{"formula": "AgFeO4Se", "sg": "Pca21, No. 29", "xc": "r²SCAN+U+rVV10", "unit-cell volume [Å³]": 376.3, "number of atoms in the cell": 28, "volume per atom [Å³]": 13.44}
{"formula": "TbIrSi", "sg": "Pnma", "xc": "DFT-r2SCAN", "unit-cell volume [Å³]": 215.5, "number of formula units Z": 4}
{"formula": "GaInSc2N4", "sg": "Ima2, No. 46", "xc": "DFT-HSE06", "unit-cell volume [Å³]": 445.1, "number of formula units Z": 4}
{"formula": "CoCuO2", "sg": "P4/mmm, No. 123", "xc": "DFT-PBE", "remark": "not the ground state", "unit-cell volume (Z = 1) [Å³]": 38.61}
{"formula": "C11H9BN2F4", "sg": "P1, No. 1", "xc": "r²SCAN+rVV10", "unit-cell volume [Å³]": 263.5, "number of formula units Z": 1}
{"formula": "Zn3Cd2Se5", "sg": "I-4m2, No. 119", "xc": "DFT-r2SCAN", "unit-cell volume [Å³]": 500.8, "number of formula units Z": 2}
{"formula": "IrTaCa", "sg": "P4/nmm, No. 129", "xc": "PET-OMAD-S (machine-learned potential)", "unit-cell volume (6 atoms) [Å³]": 136.1}
{"formula": "Y2SiS", "sg": "I41/amd, No. 141", "xc": "DFT-HSE06", "unit-cell volume (Z = 4) [Å³]": 369.9}
{"formula": "Sr2SbBr", "sg": "R-3m", "xc": "PET-OMat-S+D3(BJ) (machine-learned potential)", "unit-cell volume (hexagonal axes) [Å³]": 428.2, "number of atoms in the cell": 12}
{"formula": "Ir8Rh2Co", "sg": "C2/m, No. 12", "xc": "DFT-r2SCAN", "unit-cell volume (22 atoms) [Å³]": 304.9}
{"formula": "Zr4Ba4O11", "sg": "Amm2, No. 38", "xc": "MACE-MPA-0 (machine-learned potential)", "remark": "doubtful", "unit-cell volume (38 atoms) [Å³]": 614.9, "volume per atom [Å³]": 16.18}
{"formula": "RhScSrS4", "sg": "P21/m, No. 11", "xc": "DFT-r2SCAN", "unit-cell volume (14 atoms) [Å³]": 313.0}
{"formula": "TiAg2BaSe4", "sg": "P2/c, No. 13", "xc": "DFT-r2SCAN", "unit-cell volume [Å³]": 478.2, "number of atoms in the cell": 16, "volume per atom [Å³]": 29.89}
{"formula": "AlInP2", "sg": "P-4m2, No. 115", "xc": "DFT-r2SCAN", "unit-cell volume [Å³]": 91.65, "number of formula units Z": 1}
{"formula": "Ni8PdPtFe2", "sg": "P2/m, No. 10", "xc": "DFT-PBE", "unit-cell volume (12 atoms) [Å³]": 142.8}
{"formula": "Co2BaGe2", "sg": "I4/mmm, No. 139", "xc": "DFT-r2SCAN", "unit-cell volume [Å³]": 195.8, "number of atoms in the cell": 10, "volume per atom [Å³]": 19.58}